First-principles data

Compound & Space group & System & Theory & Result \\
\hline
KSi$_{2}$BO$_{6}$ & P2$_{1}$2$_{1}$2$_{1}$ & - & DFT-r2SCAN & field gradient Vzz (K) -1.46 ×10²¹ V/m²; field gradient's asymmetry (K) 0.59; quadrupole coupling size (K) 2.14 MHz; highest NQR line (K) 1.13 MHz; field gradient Vzz (B) 0.095 ×10²¹ V/m²; field gradient's asymmetry (B) 0.68 \\
CuWS4 & P2/c & at 6 GPa & OFR2 & density of states within about 0.4 eV of the Fermi level 0.490 states/eV per atom \\